| compound | space group | theory | result |
|---|---|---|---|
| cubic Mn3MgCu2O8 | P4_332 | r²SCAN+U | unit-cell volume (Z = 4) 571.2 Å³; volume per atom 10.20 Å³ |
| Mg2AsP7 | P1 | PET-OMat-S (machine-learned potential) | unit-cell volume 203.5 Å³; number of formula units Z 1 |
| Ti3Cr2N5 | Immm | PBEsol | unit-cell volume 179.3 Å³; number of formula units Z 2 |
| Co3Ni2Al4Si2 | Immm | r2SCAN | unit-cell volume 262.7 Å³; number of formula units Z 2 |
| trigonal Mg2CaTeBr4 | P-3m1 | r²SCAN+D3 | unit-cell volume (Z = 1) 228.8 Å³ |
| B2 MgAg | Pm-3m | PBE | unit-cell volume 37.05 Å³; number of atoms in the cell 2; volume per atom 18.52 Å³ |
| rhombohedral YKSeTe | R3m | r2SCAN | unit-cell volume (hexagonal axes) 387.1 Å³; number of formula units Z 3 |
| monoclinic SnPb5Te6 | C2/m | LDA | unit-cell volume (Z = 2) 781.8 Å³ |
| orthorhombic TiSiO4 | Cmmm | MACE-MPA-0 (machine-learned potential) | unit-cell volume (Z = 2) 111.1 Å³ |
| CuPt-ordered InGaSb2 | - | PET-OMat-S (machine-learned potential) | unit-cell volume (hexagonal axes) 399.8 Å³; number of formula units Z 3; volume per atom 33.32 Å³ |
| tetragonal Sn2GaMgBa | I-4m2 | r2SCAN | unit-cell volume (Z = 2) 286.2 Å³; volume per atom 28.62 Å³ |
| rhombohedral In4KRb3Sb4H4 | R3m | PET-OMAD-S (machine-learned potential) | unit-cell volume (hexagonal axes) 1409 Å³; number of formula units Z 3 |